Computed values

Compound & Space group & Method & Result \\
\hline
monoclinic C₆H₅FN₂O₂ & P2₁/c, #14 & HSE06+D3 & volume of the conventional unit cell 622.4 Å³; number of atoms in the cell 64; volume per atom 9.725 Å³ \\
orthorhombic Y₄AsBiSb₂ & Cmmm, #65 & HSE06 hybrid DFT & volume of the conventional unit cell 459.5 Å³; number of atoms in the cell 16 \\
ZrZnIn2 & P4/mmm & DFT (PBEsol) & volume of the conventional unit cell 77.95 Å³; number of formula units Z 1 \\
tetragonal AgCu₃Au₃ & I4mm, #107 & HSE06 hybrid DFT & volume of the conventional unit cell 213.4 Å³; number of formula units Z 2 \\
hexagonal CoPd & P6̄m2, #187 & PET-OMat-S (machine-learned potential) & volume of the conventional unit cell 26.74 Å³; number of formula units Z 1 \\
Pb3Sb2O8 & C2/m & r2SCAN+rVV10 & volume of the conventional unit cell (Z = 2) 415.2 Å³; volume per atom 15.97 Å³ \\
rhombohedral InGaO₃ & R32, #155 & DFT (PBEsol) & volume of the conventional unit cell (hexagonal axes, Z = 6) 336.4 Å³; volume per atom 11.21 Å³ \\
Mg3VNi2 & Fd-3m & r2SCAN meta-GGA & volume of the conventional unit cell 1486 Å³; number of formula units Z 16 \\